Simulation summary

Within DFT-r2SCAN, orthorhombic MgHgO$_{2}$ (Pmmn) is found to have a unit cell volume (8 atoms) of 99.18 Å³. Within DFT-PBEsol, monoclinic ScMo$_{5}$ (C2/m) is found to have a unit cell volume (Z = 2) of 190.2 Å³. Within HISS, cubic Sn$_{4}$TeSe$_{3}$ (Pm-3m) is found to have a unit cell volume (8 atoms) of 226.5 Å³. Cu2MgSiSe4 (Pmn21) was studied in DFT-HSE06, where its unit cell volume equals 356.8 Å³, its number of formula units Z equals 2 and its volume per atom equals 22.30 Å³. Within MACE-MPA-0 (machine-learned potential), infinite-layer CaCuO$_{2}$ is found to have a unit cell volume (Z = 1) of 48.39 Å³ and a volume per atom of 12.10 Å³. Within r²SCAN+rVV10, triclinic C$_{12}$H$_{14}$FeN$_{2}$O$_{2}$S$_{2}$ (P-1) is found to have a unit cell volume of 648.8 Å³ and a number of formula units Z of 2. nickeline (NiAs) (P6$_{3}$/mmc) was studied in SCAN, where its unit cell volume equals 55.00 Å³ and its number of formula units Z equals 2. Cu$_{2}$MnAl Heusler alloy was studied in DFT-r2SCAN, where its unit cell volume (Z = 4) equals 205.8 Å³. Hf2ZrTiO8 (Pmm2) was studied in DFT-PBEsol, where its unit cell volume equals 127.2 Å³ and its number of formula units Z equals 1. Within DFT-PBEsol, monoclinic Be$_{2}$Zn$_{3}$Se$_{3}$TeS (Cm) is found to have a unit cell volume of 407.8 Å³ and a number of atoms in the cell of 20. Within r²SCAN+SOC, cubic ZrAu$_{2}$Ga (Fm-3m) is found to have a unit cell volume (16 atoms) of 288.8 Å³. Within DFT-r2SCAN, trigonal KFe$_{12}$Sn$_{6}$ (P-31m) is found to have a unit cell volume of 344.8 Å³ and a number of formula units Z of 1. Within HISS, monoclinic Ba$_{4}$SnPbBi$_{5}$ (Pm) is found to have a unit cell volume of 421.7 Å³, a number of atoms in the cell of 11 and a volume per atom of 38.34 Å³. tetragonal Ca$_{2}$RuN$_{2}$ (I4/mmm) was studied in r²SCAN+rVV10, where its unit cell volume (Z = 2) equals 158.7 Å³. Within DFT-PBEsol, monoclinic CsI$_{2}$ (C2/m) is found to have a unit cell volume of 623.8 Å³ and a number of formula units Z of 4. Within rev-vdW-DF2, hexagonal SbBN$_{2}$ (P-6m2) is found to have a unit cell volume of 49.32 Å³ and a number of atoms in the cell of 4.